magnesium metaborate (C2/c, No. 15), at a temperature of 300 K; DFT-r2SCAN; phonon thermal conductivity (κph): 21 W/(m·K); κ_lat without phonon-isotope scattering: 22 W/(m·K); lattice thermal conductivity of a polycrystal with 100 nm grains: 14 W/(m·K); phononic thermal diffusivity: 7.5 mm²/s; isochoric heat capacity per unit volume: 2.81 MJ/(m³ K); anharmonic linewidth/frequency (heat-capacity-weighted, %): 0.88